DFT results

Task: estimate the r2SCAN meta-GGA result for Sc₂Ge₂O₇ (P2₁/c).
Answer: conventional cell volume 270.8 Å³ and number of atoms in the cell 22

Q: What does r2SCAN meta-GGA give for Co2OsGe4Te2 (Pc)?
A: The conventional cell volume (Z = 2) is 329.2 Å³.

Task: estimate the HSE06 hybrid DFT result for TaLaRa₂O₆ (R3̄).
Answer: conventional cell volume (hexagonal axes) 498.9 Å³ and number of atoms in the cell 30

Task: estimate the PET-OMAD-S (machine-learned potential) result for WNbC (Pmn2₁).
Answer: conventional cell volume 77.63 Å³ and number of atoms in the cell 6

Task: estimate the r²SCAN+rVV10 result for NpNiCsSe₃ (P2₁/m).
Answer: conventional cell volume 366.4 Å³, number of atoms in the cell 12 and volume per atom 30.53 Å³

Q: What does DFT (PBE) give for SnTa₃Se₆ (P6₃/mcm)?
A: The conventional cell volume is 487.3 Å³, the number of atoms in the cell is 20 and the volume per atom is 24.36 Å³.

Q: What does DFT-LDA give for AuCu3-type In₃Y?
A: The conventional cell volume (Z = 1) is 91.94 Å³.

Q: What does r2SCAN meta-GGA give for Ta₁₂Ag₁₃N₁₁ (P6̄m2)?
A: The conventional cell volume (Z = 1) is 482.4 Å³.